Compound; Space group; System; Method; Remark; Result
LaRuAl4Ge2; P4/mmm, no. 123; -; DFT (r2SCAN); -; calculated band gap 0.00 eV
Hf5S5Se3Te2; Cm, no. 8; atomically thin sheet, thickness 1 layer; DFT (LDA); doubtful: it includes the strain energy of another functional's geometry; formation energy -1.40 eV per atom
ScTa3C4; Cmmm; -; DFT (r2SCAN); -; "states at Fermi level with spin-orbit coupling 0.26 per eV per atom; cohesive energy with spin-orbit coupling 7.93 eV/atom"
MnGeF4; C2/c, no. 15; -; r2SCAN+U; -; "gap slope with pressure 104 meV/GPa; calculated gap slope with log volume -5.00 eV; calculated least direct gap slope with log volume -3.18 eV; log moment slope with log volume 0.01; hydrostatic bulk modulus 48.0 GPa"
Ac3FeO6; Cmc21; -; r2SCAN+U; -; "effective density of valence states at 300 K 2.9e+20 per cm³; distance to the next valence band of its spin 0.00 eV; distance to the valence top of the other spin 0.37 eV"
CuTaO3; R-3, no. 148; holes; HSE06 with spin–orbit coupling; The holes are so heavy that they may hop rather than move in bands, which the calculation assumes; "highest power factor over relaxation time (300 K) 16 ×10¹⁰ W/(m K² s); highest power factor over relaxation time (600 K) 16 ×10¹⁰ W/(m K² s); highest power factor over relaxation time (900 K) 15 ×10¹⁰ W/(m K² s)"
TaSi2(10-11) [P6422] on top of Cu(100) [Fm-3m]; -; -; r2SCAN+rVV10; -; "work of separation 3.22 J/m²; shortest distance across 2.26 Å; contact potential -0.01 eV"
YSc2MgZn4; R-3m; -; DFT (r2SCAN); -; "reflectance (450 nm) 51 %; reflectance (550 nm) 51 %; reflectance (633 nm) 52 %; reflectance (650 nm) 51 %"
RbGaCr2O8; C2/m, no. 12; Ni at the Ga position; r2SCAN with HSE06 band edges; -; "unpaired electrons (charge +1) 0.00; unpaired electrons (charge 0) 1; unpaired electrons (charge -1) 2"
P63/mcm Zr5Al3C(0001) on Pm-3m TmAu(111); -; -; r2SCAN+rVV10; -; shortest distance across 2.42 Å
NaLaZr2O6; R3, no. 146; uniaxial [1-100] strain of -2.25%; hybrid DFT (HSE06); -; "calculated smallest direct gap 5.655 eV; energy relative to the unstrained cell 4.668 meV/atom; uniaxial stress, positive in tension -4.733 GPa"
Zr3RhPd2Zn3; P-62m; -; DFT (r2SCAN); -; "elastic constant (C11) 212 GPa; elastic constant (C12) 129 GPa; elastic constant (C13) 122 GPa; elastic constant (C33) 144 GPa; elastic constant (C44) 53.3 GPa"